Simulation summary

Crystal & Space group & Method & Remark & Result \\
\hline
RbLuPo2 & R-3m & DFT (PBEsol) & doubtful: it relaxed to a cell whose proportions differ from the given one's by over 8% & unit cell volume (hexagonal axes, Z = 3) 449.4 Å³ \\
rhombohedral barium platinum iodide Ba$_2$PtI$_2$ & R$\bar{3}$m, rhombohedral & r²SCAN+rVV10 & - & cell volume (hexagonal axes) 630.8 Å³; number of atoms in the cell 15 \\
hexagonal ScTa$_5$ intermetallic & P$\bar{6}$2m, hexagonal & LAK & - & unit cell volume 120.7 Å³; number of atoms in the cell 6 \\
orthorhombic barium strontium zirconium oxide BaSr$_2$Zr$_3$O$_9$ & Cmmm, orthorhombic & DFT (PBE) & - & unit cell volume (Z = 2) 442.1 Å³ \\